DFT results

Fe5Ni4Si18 (space group I4/mmm), double counting: fixed, bands: r2scan, kelvin: 600, wavelength: 5000 by r2SCAN+DMFT at 600 K with a fixed double counting, paramagnetic, from the conductivity under 0.5 eV -> DMFT plasma frequency from the optical conductivity below 0.5 eV 5.58 eV
Ti4GaN2 (space group Cmcm), double counting: following, bands: r2scan, kelvin: 600, wavelength: 5000 by r2SCAN+DMFT at 600 K with no U on the anions, paramagnetic, from the conductivity under 0.5 eV -> DMFT plasma frequency from the optical conductivity below 0.5 eV 3.76 eV
DyFeB4 (space group Cmmm), double counting: fixed, bands: r2scan, kelvin: 600, wavelength: 5000 by r2SCAN+DMFT at 600 K with a fixed double counting, paramagnetic, from the conductivity under 0.5 eV -> DMFT plasma frequency from the optical conductivity below 0.5 eV 3.40 eV